revPBE predicts that substitutional In on the Mg site (next to 1 Se and 3 Te) in Mg3SeTe2 (P6_3mc, #186) (1 in 18) (remark: doubtful) has a net spin magnetisation per cell of 0.333 μ_B and a largest single-site spin moment (m_max) of 0.055 μ_B.
GGA-PBE predicts that substitutional Cl on the O site in calcite-type chromium borate (16.7% Cl) has a net spin magnetisation per cell of 7 μ_B and a largest single-site spin moment (m_max) of 3.584 μ_B.